| crystal | symmetry | functional | result |
|---|---|---|---|
| NiRhVO$_5$ | C2/c | r²SCAN+U | unit-cell volume (32 atoms) 383.7 Å³ |
| La$_3$Y$_3$Zn$_3$AlIn$_2$ | Imm2 | r2SCAN meta-GGA | unit-cell volume (Z = 2) 634.8 Å³; volume per atom 26.45 Å³ |
| Ti$_6$PdSb | Pm$\bar{3}$ | PET-OMat-S (machine-learned potential) | unit-cell volume (8 atoms) 135.5 Å³ |
| PtCdAgZn | P4mm | r2SCAN meta-GGA | unit-cell volume 66.91 Å³; number of formula units Z 1 |
| Cs6GaAl3As2Se6 | P21 | r²SCAN+rVV10 | unit-cell volume (36 atoms) 1227 Å³; volume per atom 34.08 Å³ |
| Ba$_2$CdAs$_2$ | Cmc2$_1$ | HSE06+D3 | unit-cell volume (20 atoms) 615.8 Å³; volume per atom 30.79 Å³ |
| Ti$_4$Ni$_3$Ir | R$\bar{3}$m | r2SCAN meta-GGA | unit-cell volume (hexagonal axes) 330.7 Å³; number of formula units Z 3 |
| γ-titanium aluminide | - | HSE06 hybrid DFT | unit-cell volume 32.04 Å³; number of atoms in the cell 2; volume per atom 16.02 Å³ |
| CsPb$_2$Br$_5$ | I4/mcm | PET-OMat-S (machine-learned potential) | unit-cell volume 1195 Å³; number of atoms in the cell 32; volume per atom 37.35 Å³ |
| SrYIr$_4$ | F$\bar{4}$3m | DFT (PBEsol) | unit-cell volume (24 atoms) 432.5 Å³ |
| LaPd$_3$O$_4$ | Pm$\bar{3}$n | r2SCAN meta-GGA | unit-cell volume 206.9 Å³; number of atoms in the cell 16 |
| ordered Si$_{0.5}$Ge$_{0.5}$ | P3m1 | GFN1-xTB (tight binding) | unit-cell volume (12 atoms) 277.4 Å³ |
| SnPbSi$_3$Ge$_5$ | Cm | DFT-LDA | unit-cell volume 465.0 Å³; number of formula units Z 2 |
| Sc$_2$Ge | I4/mmm | r2SCAN meta-GGA | unit-cell volume 273.7 Å³; number of atoms in the cell 12 |
| SnIn$_2$S$_2$Te$_2$ | I$\bar{4}$m2 | PET-MAD-S 1.6 (machine-learned potential) | unit-cell volume 390.2 Å³; number of formula units Z 2 |
| lead sulfite (PbSO$_3$) | R3m | r2SCAN meta-GGA | unit-cell volume (hexagonal axes) 241.2 Å³; number of formula units Z 3; volume per atom 16.08 Å³ |